First-principles data

TiCrB3 (Cmcm, No. 63), without spin polarization
functional: r²SCAN
volumetric mass density: 5.24 g/cm^3
cohesive energy (E_coh): 6.13 eV/atom
electronic DOS g(E_F): 0.412 per eV per atom